Computed values

PBEsol gives TiMoIr2Co4 (Cmmm) a D_calc of 13.09 g/cm³, an average nearest-neighbour interatomic distance of 2.569 Å, a length of lattice vector a of 7.263 Å, a b lattice parameter of 7.296 Å, a c of 3.659 Å and a mean distance d_avg of the 12 nearest atoms from the Ti site of 2.581 Å. r2SCAN gives Au5AlSn (C2/c, no. 15) a N_5d(E_F) of Au in states/(eV·Au atom) of 0.087, a N_3p(E_F) of Al in states/(eV·Al atom) of 0.33, a N_5s(E_F) of Sn in states/(eV·Sn atom) of 0.095 and a N_5p(E_F) of Sn in states/(eV·Sn atom) of 0.45.